Computed values

Crystal; Symmetry; System; Theory; Largest displacement of a host atom [Å]
CrNi₃S₄; P-43m, no. 215; point defect Bᵢ×, 32 atoms per supercell; DFT (r2SCAN); 1.090
Sc2Ir2O7; Fd-3m; neutral O interstitial, 44-atom cell; DFT (r2SCAN); 0.269